Calculated properties

Formula	Symmetry	Theory	Result
CaW2O9P2	Pnma, #62	r²SCAN+U	average QTAIM charge of Ca 1.69 e; average QTAIM charge of W 2.09 e; average QTAIM charge of P 3.88 e; average QTAIM charge of O -1.51 e
In8ZnLa2	P4/mmm, #123	r2SCAN meta-GGA	average QTAIM charge of La 1.24 e; average QTAIM charge of Zn -0.17 e; average QTAIM charge of In -0.29 e
olivine-type ScLiSiO4	-	r2SCAN meta-GGA	average QTAIM charge of Li 0.91 e; average QTAIM charge of Sc 2.17 e; average QTAIM charge of Si 3.30 e; average QTAIM charge of O -1.59 e
Ti6SiTe2	P-62m	r2SCAN meta-GGA	average QTAIM charge of Ti 0.97 e; average QTAIM charge of Si -2.37 e; average QTAIM charge of Te -1.71 e
ZrTi2Ni3PdAs4	Pm	r2SCAN meta-GGA	average QTAIM charge of Zr 1.69 e; average QTAIM charge of Ti 1.43 e; average QTAIM charge of Ni -0.19 e; average QTAIM charge of Pd -0.45 e; average QTAIM charge of As -0.89 e
PdNi3Sr2As4	P-4m2, #115	r2SCAN meta-GGA	average QTAIM charge of Sr 1.39 e; average QTAIM charge of Ni -0.06 e; average QTAIM charge of Pd -0.37 e; average QTAIM charge of As -0.56 e
Al2Au6Pd	C2/m, #12	r2SCAN meta-GGA	average QTAIM charge of Pd -0.52 e; average QTAIM charge of Au -0.53 e; average QTAIM charge of Al 1.84 e
KTl3Zn2F8	P-3m1	r2SCAN meta-GGA	average QTAIM charge of K 0.88 e; average QTAIM charge of Tl 0.87 e; average QTAIM charge of Zn 1.44 e; average QTAIM charge of F -0.80 e